Compound  Space group  Functional  Result
RbAgSeO<sub>4</sub>  P6<sub>3</sub>, No. 173  r2SCAN  number of electrons in occupied 4p states per Rb atom 6.0; mean energy of the filled rubidium 4p states measured from the valence band edge -9.00 eV; number of electrons in occupied 4d states per Ag atom 9.9; mean energy of the filled silver 4d states measured from the valence band edge -1.10 eV; number of electrons in occupied 4p states per Se atom 1.4; mean energy of the filled selenium 4p states measured from the valence band edge -5.97 eV
CoFe<sub>2</sub>V<sub>3</sub>(PO<sub>4</sub>)<sub>6</sub>  P1, No. 1  r2SCAN+U  number of electrons in occupied 3d states per Co atom 7.1; mean energy of the filled cobalt 3d states measured from the valence band edge -2.19 eV; number of electrons in occupied 3d states per Fe atom 6.1; mean energy of the filled iron 3d states measured from the valence band edge -3.59 eV; number of electrons in occupied 3d states per V atom 2.9; mean energy of the filled vanadium 3d states measured from the valence band edge -4.22 eV
Na<sub>2</sub>HfSnSe<sub>4</sub>  P2/m, No. 10  r2SCAN+rVV10  number of electrons in occupied 5d states per Hf atom 2.6; number of electrons in occupied 5s states per Sn atom 1.9; normalized first moment of the occupied Sn 5s projected density of states about E<sub>F</sub> -5.94 eV; number of electrons in occupied 5p states per Sn atom 1.7; number of electrons in occupied 4p states per Se atom 4.8; normalized first moment of the occupied Se 4p projected density of states about E<sub>F</sub> -3.57 eV
Sr<sub>10</sub>Fe<sub>10</sub>O<sub>29</sub>  Pmmm, No. 47  r2SCAN+U  number of electrons in occupied 3d states per Fe atom 5.6; normalized first moment of the occupied Fe 3d projected density of states about E<sub>F</sub> -6.04 eV; number of electrons in occupied 2p states per O atom 5.1; normalized first moment of the occupied O 2p projected density of states about E<sub>F</sub> -2.70 eV
Cu<sub>2</sub>UO<sub>2</sub>(PO<sub>4</sub>)<sub>2</sub>  C2/m, No. 12  r2SCAN+U  number of electrons in occupied 3d states per Cu atom 9.2; mean energy of the filled copper 3d states measured from the valence band edge -3.26 eV; number of electrons in occupied 6d states per U atom 1.7; mean energy of the filled uranium 6d states measured from the valence band edge -3.44 eV; number of electrons in occupied 5f states per U atom 2.6; mean energy of the filled uranium 5f states measured from the valence band edge -1.66 eV
Ca<sub>2</sub>Ir<sub>4</sub>Ga<sub>3</sub>Ge  P-4m2, No. 115  r2SCAN  number of electrons in occupied 5d states per Ir atom 8.2; normalized first moment of the occupied Ir 5d projected density of states about E<sub>F</sub> -2.57 eV; number of electrons in occupied 4s states per Ga atom 1.3; normalized first moment of the occupied Ga 4s projected density of states about E<sub>F</sub> -7.09 eV; number of electrons in occupied 4p states per Ga atom 2.3; normalized first moment of the occupied Ga 4p projected density of states about E<sub>F</sub> -3.43 eV
RbAcSiSe<sub>4</sub>  P2<sub>1</sub>/m, No. 11  r2SCAN+rVV10  number of electrons in occupied 4p states per Rb atom 6.0; mean energy of the filled rubidium 4p states measured from the valence band edge -10.37 eV; number of electrons in occupied 6d states per Ac atom 1.8; number of electrons in occupied 5f states per Ac atom 0.4; mean energy of the filled actinium 5f states measured from the valence band edge -1.88 eV; number of electrons in occupied 3p states per Si atom 2.3
ScRhPdAl  F-43m, No. 216  r2SCAN  number of electrons in occupied 3p states per Al atom 2.3; normalized first moment of the occupied Al 3p projected density of states about E<sub>F</sub> -3.44 eV
C<sub>12</sub>H<sub>36</sub>Br<sub>8</sub>N<sub>6</sub>O<sub>2</sub>Pd<sub>3</sub>  P-1, No. 2  r2SCAN+rVV10  number of electrons in occupied 2p states per C atom 2.9; mean energy of the filled carbon 2p states measured from the valence band edge -5.26 eV; number of electrons in occupied 2p states per O atom 5.0; mean energy of the filled oxygen 2p states measured from the valence band edge -4.63 eV; number of electrons in occupied 4p states per Br atom 5.5; mean energy of the filled bromine 4p states measured from the valence band edge -1.62 eV
MgFeCoP<sub>2</sub>  I-4m2, No. 119  r2SCAN  number of electrons in occupied 3d states per Fe atom 7.2; normalized first moment of the occupied Fe 3d projected density of states about E<sub>F</sub> -2.24 eV; number of electrons in occupied 3d states per Co atom 8.1; normalized first moment of the occupied Co 3d projected density of states about E<sub>F</sub> -2.55 eV; number of electrons in occupied 3p states per P atom 3.8; normalized first moment of the occupied P 3p projected density of states about E<sub>F</sub> -5.63 eV
V<sub>4</sub>MoSn  Cmmm, No. 65  r2SCAN  number of electrons in occupied 3d states per V atom 4.0; normalized first moment of the occupied V 3d projected density of states about E<sub>F</sub> -1.59 eV; number of electrons in occupied 4d states per Mo atom 5.4; normalized first moment of the occupied Mo 4d projected density of states about E<sub>F</sub> -2.22 eV; number of electrons in occupied 5s states per Sn atom 1.3; normalized first moment of the occupied Sn 5s projected density of states about E<sub>F</sub> -8.78 eV
Ba<sub>2</sub>SrZn<sub>2</sub>Ga<sub>2</sub>  R-3m, No. 166  r2SCAN+rVV10  number of electrons in occupied 5p states per Ba atom 6.0; normalized first moment of the occupied Ba 5p projected density of states about E<sub>F</sub> -14.27 eV; number of electrons in occupied 3d states per Zn atom 10; normalized first moment of the occupied Zn 3d projected density of states about E<sub>F</sub> -7.30 eV; number of electrons in occupied 4s states per Ga atom 1.6; normalized first moment of the occupied Ga 4s projected density of states about E<sub>F</sub> -5.95 eV